Simulation summary

1. TiMnIrRu [P4/nmm]: r²SCAN unit cell volume (Z = 2) 114.3 Å³, volume per atom 14.29 Å³
2. ZnCd3Te4 [P-43m]: PBE+D3 unit cell volume (8 atoms) 268.7 Å³, volume per atom 33.58 Å³
3. Tb4MgO4Cl6 [P-3m1]: r²SCAN unit cell volume 314.4 Å³, number of formula units Z 1
4. IrSiO4 [Cmcm]: r²SCAN unit cell volume (24 atoms) 263.5 Å³
5. Ba2NiPtRu2Ge4 [P-4m2]: GGA-PBEsol unit cell volume 203.7 Å³, number of atoms in the cell 10, volume per atom 20.37 Å³
6. Ti2SnO4 [Imm2]: r2SCAN+U+rVV10 unit cell volume (Z = 22) 2010 Å³, volume per atom 13.05 Å³
7. V4Mo2Al3 [C2/m]: r²SCAN unit cell volume 261.4 Å³, number of atoms in the cell 18
8. IrCu2Al3 [Fmm2]: GGA-PBE unit cell volume 342.8 Å³, number of formula units Z 4
9. KBeB3O6 [C2221]: r²SCAN unit cell volume 513.5 Å³, number of formula units Z 4, volume per atom 11.67 Å³
10. Si4SSe7 [C2]: r²SCAN unit cell volume 623.1 Å³, number of atoms in the cell 24
11. Ga5O6N [P63mc]: r2SCAN+rVV10 unit cell volume 298.3 Å³, number of atoms in the cell 24
12. K3Hg11 [Immm]: r²SCAN unit cell volume (28 atoms) 824.9 Å³, volume per atom 29.46 Å³
13. SnBS3 [P21/c]: r2SCAN+rVV10 unit cell volume 419.0 Å³, number of atoms in the cell 20, volume per atom 20.95 Å³
14. MgGaAl [Imma]: HSE unit cell volume 223.3 Å³, number of formula units Z 4, volume per atom 18.61 Å³
15. B2 ScIr [Pm-3m]: B3LYP unit cell volume 34.06 Å³, number of atoms in the cell 2
16. La2AgTiO6 [P21/c]: HSE unit cell volume 273.2 Å³, number of atoms in the cell 20, volume per atom 13.66 Å³
17. YZr2Cu [P4mm]: r²SCAN unit cell volume 89.31 Å³, number of formula units Z 1, volume per atom 22.33 Å³
18. LuNbS4 [P2/c]: r²SCAN unit cell volume (Z = 2) 253.8 Å³
19. Li3AlBr6 [R3]: r2SCAN+rVV10 unit cell volume (hexagonal axes) 684.0 Å³, number of atoms in the cell 30, volume per atom 22.80 Å³
20. Cm3BO6 [Cmc21]: r2SCAN+rVV10 unit cell volume (40 atoms) 527.2 Å³, volume per atom 13.18 Å³
21. TaIrB2 [Pnma]: GGA-PBE unit cell volume (Z = 4) 177.8 Å³
22. MnCoRhSi [F-43m]: r²SCAN unit cell volume (16 atoms) 194.7 Å³
23. Ce6VO12 [R-3]: r²SCAN unit cell volume (hexagonal axes) 829.4 Å³, number of atoms in the cell 57
24. Pb2TeSe [Cm]: PET-OMAD-S (machine-learned potential) unit cell volume 752.3 Å³, number of formula units Z 6